Calculated properties

At the PBEsol level, SrWO4 (P2/c) shows a minimum atomic pair distance r_min of 1.780 Å.